Calculated properties

r²SCAN predicts that EuAl3(BO3)4 (space group C2) has a square root of the a-axis mean-square displacement of B at 298 K of 0.065 Å, an RMS atomic displacement (B, b axis, 298 K) of 0.061 Å, a B c-axis RMS displacement at 298 K of 0.063 Å, a square root of the a-axis mean-square displacement of O at 298 K of 0.073 Å, an RMS atomic displacement (O, b axis, 298 K) of 0.070 Å and an O c-axis RMS displacement at 298 K of 0.072 Å.

r2SCAN with spin–orbit coupling gives AsSe2 (space group No. 12) (remark: The undoped crystal's own electrons and holes change the coefficient by 10 μV/K or more up to 10¹⁹ per cm³ at 900 K, and the second set's often at heavier doping and lower temperature too. Those values hang on the gap, and on giving electrons and holes the same relaxation time. r2SCAN usually makes a gap too narrow. HSE06 gives these bands a gap of 1.06 eV) an undoped electrical conductivity over relaxation time at 600 K of 0.012 ×10¹⁸ per Ω m s and an undoped electrical conductivity over relaxation time at 900 K of 0.21 ×10¹⁸ per Ω m s.

r²SCAN gives LaIrGe (space group Pnma) a ρ × λ (worst axis) of 22.9 ×10⁻¹⁶ Ω m².

r2SCAN+rVV10 with HSE06 band edges gives S on Mo's site in WMoS4 (space group P-3m1) (in the growth that favours it most) (remark: further charges may be stable) a formation energy (charge 0, Fermi level at VBM) of 3.44 eV, a formation energy (charge -1, Fermi level at VBM) of 4.14 eV and a formation energy (charge -2, Fermi level at VBM) of 5.10 eV.

r²SCAN predicts that K2Al2Sb2O7 (space group P-3m1) (at 300 K) has a constant-volume volumetric heat capacity ρc_v of 1.84 MJ/(m³ K).

r2SCAN+U gives PbFe2(AsO4)2(OH)2 (space group C2/m) a nearest-neighbour H–O distance of 0.98 Å, a nearest-neighbour As–O distance of 1.66 Å, a nearest-neighbour Fe–O distance of 1.96 Å and a nearest-neighbour Pb–O distance of 2.59 Å.

r2SCAN+rVV10 gives C12H12CoS (space group C2) a single-crystal elastic constant C44 of 3.5 GPa, a single-crystal elastic constant C55 of 1.6 GPa, a single-crystal elastic constant C66 of 5.5 GPa, a single-crystal elastic constant C15 of -0.8 GPa, a single-crystal elastic constant C25 of 0.6 GPa and a single-crystal elastic constant C35 of 2.0 GPa.

r²SCAN gives Zr5In4Al intermetallic (space group No. 83) a net magnetic moment μ of 0.00 μ_B/atom.